First-principles data

| crystal | space group | theory | remark | result |
|---|---|---|---|---|
| hexagonal Ag₃Ge₂ | P6̄m2, hexagonal | r2SCAN | - | total magnetic moment 0.00 μB per formula unit |
| rhombohedral Hg₂Ta₃Ti₄B₁₂ | R3̄m, rhombohedral | r2SCAN | - | total spin moment 0.00 μB/formula unit |
| tetragonal SnPtIrSrSi | P4/nmm, tetragonal | r2SCAN | - | magnetic moment 0.00 μB/formula unit |
| tetragonal ZnMnSrP | P4/nmm, tetragonal | HSE06 | other calculations of this phase find no net moment | total spin moment 4.66 μB per formula unit |
| hexagonal Pb₂Cr | P6₂22, hexagonal | LDA | another spin order may be lower | total magnetic moment 3.98 μB/formula unit |
| HfVSi4C6 | Cm | MS2 | another spin order may be lower | total spin moment 1.00 μB/formula unit |
| tetragonal Ni₂MgO₃ | P4/mmm, tetragonal | r²SCAN+U | - | total magnetic moment per formula unit 0.00 μB |
| trigonal VTiBr₆ | P3̄1m, trigonal | revTPSS | - | magnetic moment 0.00 μB per formula unit |